DFT results

| compound | space group | case | functional | remark | result |
|---|---|---|---|---|---|
| Ca5 Cd3 | P4/mmm, #123 | - | DFT-r2SCAN | - | real part of the relative permittivity at 633 nm -8.9; imaginary dielectric function ε2(633 nm) 3.5 |
| B2 Gd1 Ru1 | Pnma, #62 | - | DFT-r2SCAN | - | absolute value of the nuclear quadrupole coupling constant of ruthenium 91.5 MHz; highest nuclear quadrupole resonance frequency of ruthenium 25.9 MHz; electric field gradient Vzz at B 0.28 ×10²¹ V/m²; asymmetry parameter η of the B EFG tensor 0.91; absolute value of the nuclear quadrupole coupling constant of boron 0.273 MHz; highest nuclear quadrupole resonance frequency of boron 0.154 MHz |
| Cu2 Pd1 Sc2 | P4/mbm, #127 | - | DFT-PBEsol | - | heat of formation -0.42 eV atom⁻¹ |
| La1 Ni1 Rh1 Y1 | Amm2, #38 | - | DFT-r2SCAN | - | bulk modulus B0 78 GPa |
| O10 Th1 U4 | C2, #5 | - | r2SCAN+U shifted to the HSE06 gap | - | theoretical absorption onset relative to the band gap 0.17 eV; photon energy hν at the 10 per micron onset of direct absorption 2.93 eV; direct optical absorption coefficient α at λ = 589 nm 0.00 per μm; ideal solar conversion efficiency of a 0.5 micron thick PV cell without phonon-assisted absorption 8.0 % |
| Cs4PbCl6 | R-3c | - | r2SCAN+rVV10 | - | max. phonon frequency 201 cm-1; average phonon frequency ⟨ω⟩ 91 cm-1; Debye temperature θD from the average phonon frequency 175 K; largest gap in the phonon spectrum 10 cm-1; ZPVE 17.0 meV atom⁻¹; gravimetric heat capacity at constant volume (298 K) 0.283 J/g·K |
| AlBOxNy glass (Al:B = 52:48, O:N = 76:24) | - | - | r2SCAN+rVV10 | a learned potential made the glass | average Born effective charge of Al 2.78 e; average Born effective charge of B 2.11 e; average Born effective charge of N -2.03 e; average Born effective charge of O -1.78 e |
| Ba1 Mo1 O6 Sb1 | P312, #149 | - | r2SCAN+U shifted to the HSE06 gap | - | long-wavelength limit of the optical refractive index n∞ 2.03; high-frequency dielectric constant ε∞ 4.11; n(589 nm) 2.13; birefringence Δn at long wavelengths 0.099; Δn at 589 nm 0.173; photon energy hν at the 1 per micron onset of direct absorption 2.36 eV |
| Co1 La2 | C2/m, #12 | - | r2SCAN+rVV10 | - | interband ε2 at 3 eV 15; interband ε2 at 5 eV 5.4 |
| Cd1 Cl6 Rb1 Sc1 | P-31c, #163 | - | r2SCAN+rVV10 | - | shortest Sc–Cl distance 2.50 Å; shortest Cd–Cl distance 2.63 Å; shortest Rb–Cl distance 3.23 Å |
| Al3 Cu2 | P-3m1, #164 | - | DFT-r2SCAN | - | average interband contribution to Im(ε) in the 800–2500 nm range 24 |
| Cd3 Mg1 S2 Se2 | R3m, #160 | under biaxial strain of +3% in the (0001) plane | rMGGAC | - | theoretical VBM–CBM gap 1.39 eV |
| cubic Nb3Ge(110)/fcc Ag(110) junction | - | - | r2SCAN+rVV10 | - | ideal work of separation 3.23 J/m^2; minimum atom–atom distance between film and substrate 2.77 Å; contact potential difference Φ(film) − Φ(substrate) -0.499 eV |
| CaBe2Ge2-type LaNi2As2 | - | - | DFT-r2SCAN | - | heat of formation -0.93 eV atom⁻¹ |
| Ba6 O8 Pu1 | Fm-3m, #225 | - | DFT-r2SCAN | - | cell volume per atom 21.5 Å³ per atom |
| C13H13N5S | P-1, #2 | - | r2SCAN+rVV10 | - | cell volume per atom 10.0 Å³ per atom |